{"compound": "Ge₂Se₈SiSn", "space_group": "P4̄", "method": "PBEsol", "volume of the conventional unit cell [Å³]": 329.8, "number of formula units Z": 1}